compound; symmetry; method; V_zz(W) [×10²¹ V/m²]; electric field gradient asymmetry η at the tungsten nucleus; V_zz(Ni) [×10²¹ V/m²]; electric field gradient asymmetry η at the nickel nucleus; magnitude of e²qQ/h at the Ni site [MHz]; highest pure quadrupole resonance frequency of nickel [MHz]
WNi2Zn; P4/mmm; r²SCAN; -0.18; 0.00; 0.33; 0.00; 1.30; 0.650